MACE-MPA-0 (machine-learned potential) gives tetragonal Ba2TaSnO6 [P4/mmm] a bulk modulus B0 of 99 GPa.
r²SCAN+rVV10 predicts that orthorhombic Cu2Ge3As2Te2 [Cmc2_1] has a bulk modulus B0 of 66 GPa.
r²SCAN+rVV10 gives orthorhombic Sr2AlSbTe5 [Cmc2_1] a bulk modulus B0 of 36 GPa.
DFT-r2SCAN gives tetragonal TiFePd2 [P4/mmm] a bulk modulus B0 of 172 GPa.